1. Cd₂PbZnSe₄ in I-42m: GGA-PBEsol total (electronic + ionic) dielectric constant 12.1
2. 4H-germanium carbide in P6₃mc, -4.5% uniaxial strain along [0001], other dimensions held: r²SCAN total (electronic + ionic) dielectric constant 10.2
3. zinc orthoarsenite in Pbam: r²SCAN total (electronic + ionic) dielectric constant 6.7
4. CuMgCoF₆ in C2/c: r2SCAN+U and HSE06 total (electronic + ionic) dielectric constant 5.9
5. Ag₂SiSe₃ in Cmc2₁: GGA-PBEsol (remark: doubtful) total (electronic + ionic) dielectric constant 12.5
6. Ba₂AgBi in Fm-3m: r2SCAN and r2SCAN+rVV10 total (electronic + ionic) dielectric constant 38.2
7. Sr3Co2O4Cl2 in I4/mmm: r2SCAN+U and HSE06 total (electronic + ionic) dielectric constant 11.4
8. YTl₂InCl₆ in R3: GGA-PBEsol total (electronic + ionic) dielectric constant 12.3
9. tetragonal zirconia: r²SCAN total (electronic + ionic) dielectric constant 55.9 [lab value: static permittivity = 26 (tetragonal, ceramic, 298 K, at 100 kHz)]
10. Ba3Bi2Te2S4 in R-3m: r2SCAN and r2SCAN+rVV10 total (electronic + ionic) dielectric constant 33.0
11. spodiosite-type Ca₂(AsO₄)Cl: r²SCAN total (electronic + ionic) dielectric constant 9.3
12. LaAuOTe in Cmme: r²SCAN total (electronic + ionic) dielectric constant 18.4
13. In₃ZrF₇ in P1: r2SCAN and r2SCAN+rVV10 total (electronic + ionic) dielectric constant 32.0
14. KLiBeTe₂ in P3m1: LDA+U total (electronic + ionic) dielectric constant 9.1
15. alpha-beryllium iodide: r2SCAN and r2SCAN+rVV10 total (electronic + ionic) dielectric constant 4.7
16. BeO in P42/mnm: r2SCAN+D3(BJ)-ATM total (electronic + ionic) dielectric constant 6.7 [lab value: BeO (P63mc): static permittivity = 6.5 (ceramic, at 1 MHz)]
17. ScNaSe₂ in R3m, on the lattice of ScAgSe2: r²SCAN total (electronic + ionic) dielectric constant 11.8
18. ScSb₂Se₄Br in C2/m: GGA-PBEsol (remark: doubtful) total (electronic + ionic) dielectric constant 45.4
19. NaInSe₂ in I-42d: GGA-PBEsol total (electronic + ionic) dielectric constant 8.7
20. KAgO₂ in C2/c, +1.5% biaxial strain in the (001) plane, other dimensions held: r2SCAN+D4 total (electronic + ionic) dielectric constant 6.2
21. SrIn₂Se₄ in Cccm: r2SCAN and r2SCAN+rVV10 total (electronic + ionic) dielectric constant 10.8
22. LiHfIrGe in F-43m, +1.5% shear strain between [001] and [110]: GGA-PBEsol total (electronic + ionic) dielectric constant 26.9
23. Mg2Cd3Se5 in I-4m2, +0.5% biaxial strain in the (001) plane: GGA-PBEsol (remark: doubtful) total (electronic + ionic) dielectric constant 9.3
24. zinc titanium nitride in P3m1: r²SCAN total (electronic + ionic) dielectric constant 201.0